Crystal & Symmetry & Theory & Sommerfeld constant [mJ/(mol K²)] \\
\hline
Hf4CoP & P4/mcc & PBEsol+DMFT & 12.174 \\